DFT results

Pt2SnS6 (C2/m, #12) (evaluated at temperature T = 300 K) was studied in r²SCAN+rVV10, where its frequency below which heat is carried (50%) equals 65 cm-1 and its frequency below which heat is carried (90%) equals 125 cm-1.

cadmium phosphite (CdHPO3) (R-3, #148) (evaluated at temperature T = 600 K) was studied in r²SCAN, where its frequency below which heat is carried (50%) equals 39 cm-1 and its frequency below which heat is carried (90%) equals 96 cm-1.

K2Ni(CO3)2·4H2O (P21/c) (at 300 K) was studied in r²SCAN+U+rVV10, where its frequency below which heat is carried (50%) equals 41 cm-1 and its frequency below which heat is carried (90%) equals 149 cm-1.

Within r²SCAN+U, rutile-type vanadium(II) fluoride (evaluated at temperature T = 600 K) is found to have a frequency below which heat is carried (50%) of 102 cm-1 and a frequency below which heat is carried (90%) of 223 cm-1.

Within r²SCAN, Nb5Ge3 (I4/mcm) (at 300 K) is found to have a frequency below which heat is carried (50%) of 88 cm-1 and a frequency below which heat is carried (90%) of 190 cm-1.

BaCaZnBi2 (Cmc21, #36) (evaluated at temperature T = 600 K) was studied in r²SCAN+rVV10, where its frequency below which heat is carried (50%) equals 32 cm-1 and its frequency below which heat is carried (90%) equals 88 cm-1.

Within r²SCAN, KCu(CO3)F (Pmc21, #26) (evaluated at temperature T = 300 K) is found to have a frequency below which heat is carried (50%) of 56 cm-1 and a frequency below which heat is carried (90%) of 222 cm-1.

Within r²SCAN+rVV10, Sn5Se4 (P21/c, #14) (evaluated at temperature T = 300 K) is found to have a frequency below which heat is carried (50%) of 21 cm-1 and a frequency below which heat is carried (90%) of 69 cm-1.